Q: What does SevenNet-0 (machine-learned potential) give for RbKBr2F2 [Cmcm]?
A: The volume of the conventional unit cell is 653.2 Å³, the number of atoms in the cell is 24 and the volume per atom is 27.22 Å³.

Task: estimate the r2SCAN result for Cd2 Hg1 Se3 [I4/mmm].
Answer: volume of the conventional unit cell 280.1 Å³ and number of formula units Z 2

Q: What does r2SCAN give for Cr1 Nb12 O8 [P4/mmm]?
A: The volume of the conventional unit cell is 290.4 Å³ and the number of atoms in the cell is 21.

Q: What does r2SCAN give for ZnAl3GeN5 [P2221]?
A: The volume of the conventional unit cell is 430.8 Å³, the number of formula units Z is 4 and the volume per atom is 10.77 Å³.